Simulation summary

- B1 F5 Sn1 (Cc): r²SCAN+rVV10 elastic shear modulus 10.2 GPa, modulus of elasticity in tension 26.3 GPa, Poisson's ratio (μ) 0.29, theoretical density 3.81 g/cc, bulk modulus of elasticity 17.5 GPa, elastic anisotropy index Aᵁ 2.4
- C16H20N2 (P21/c): r²SCAN+rVV10 elastic shear modulus 5.2 GPa, modulus of elasticity in tension 13.8 GPa, Poisson's ratio (μ) 0.31, theoretical density 1.25 g/cc, bulk modulus of elasticity 12.0 GPa, elastic anisotropy index Aᵁ 3.8
- Pb1 Sb2 Te4 (R-3m): r²SCAN+rVV10 elastic shear modulus 22 GPa, modulus of elasticity in tension 54 GPa
- Al12 Ga1 Y4 (Im-3m): r²SCAN elastic shear modulus 26.7 GPa, modulus of elasticity in tension 71.4 GPa, Poisson's ratio (μ) 0.34, theoretical density 3.76 g/cc, bulk modulus of elasticity 73.6 GPa, elastic anisotropy index Aᵁ 1.7
- Ge3 Mg2 O8 (P4<sub>3</sub>32): r²SCAN elastic shear modulus 63 GPa, modulus of elasticity in tension 166 GPa
- Co1 Si64 (P-43m): r²SCAN elastic shear modulus 63.6 GPa, modulus of elasticity in tension 157 GPa, Poisson's ratio (μ) 0.23, theoretical density 2.39 g/cc, bulk modulus of elasticity 96.9 GPa, elastic anisotropy index Aᵁ 0.26
- antiperovskite Ca<sub>3</sub>PbO: r²SCAN elastic shear modulus 50 GPa, modulus of elasticity in tension 117 GPa
- Nb1 Rb1 S2 (P6<sub>3</sub>/mmc): r²SCAN+rVV10 elastic shear modulus 49 GPa, modulus of elasticity in tension 122 GPa
- Ge1 Mg2 N4 Ti1 (Pmn2<sub>1</sub>): r²SCAN elastic shear modulus 72.4 GPa, modulus of elasticity in tension 188 GPa, Poisson's ratio (μ) 0.30, theoretical density 3.87 g/cc, bulk modulus of elasticity 153 GPa, elastic anisotropy index Aᵁ 0.13
- Ge1 Rb2 S3 (C2/m): r²SCAN elastic shear modulus 5 GPa, modulus of elasticity in tension 15 GPa
- BaAl4SnTe8 (C2): r²SCAN elastic shear modulus 13 GPa, modulus of elasticity in tension 30 GPa
- Ba2 Bi4 In2 Mg1 (C2/m): r²SCAN+rVV10 elastic shear modulus 14.8 GPa, modulus of elasticity in tension 38.7 GPa, Poisson's ratio (μ) 0.31, theoretical density 7.55 g/cc, bulk modulus of elasticity 32.6 GPa, elastic anisotropy index Aᵁ 1.1